{"formula": "I4/mmm In(001) on Pm-3m BaZrO3(100)", "xc": "r2SCAN+rVV10 with HSE06 band edges", "remark": "this method failed a lab check: a barrier's change between two metals on one substrate", "ΦBn [eV]": 1.13, "ΦBp [eV]": 3.55}
{"formula": "C substituting for Si at the Al(001)/Si(001) interface", "case": "incorporated dose: 1.69x10^14 at/cm2", "xc": "DFT (r2SCAN)", "remark": "the contact is strongly strained; an idealized interface; this method failed its lab check", "energy difference ΔE for Si-site substitution in bulk-like Si, measured from the main interface site [eV]": 1.16, "energy at the substitutional site in the sixth Si atomic layer relative to the main interface site [eV]": 1.13, "energy change on moving the impurity from the main interface site to a substitutional site in the third atomic layer of Si [eV]": 1.01, "site energy when replacing a host atom in the second silicon atomic layer, with the main interface site taken as zero [eV]": 0.87, "energy of the substitutional solute in the first atomic layer on the Si side, relative to the primary interface site [eV]": 0.00, "interstitial energy in the aluminum interior with respect to the main interface site [eV]": 0.96}